Computed values

Task: estimate the PBEsol+DMFT at 600 K, paramagnetic result for TiAlN2 (P4/mmm).
Answer: DMFT quasiparticle mass enhancement m*/mb 1.26, γ per formula unit (DMFT) 3.1 mJ/(mol K²), DMFT local moment μ_loc (instantaneous) 1.43 μ_B, long-time local moment from DMFT 0.12 μ_B and DMFT spectral gap in the paramagnetic state 0.0 eV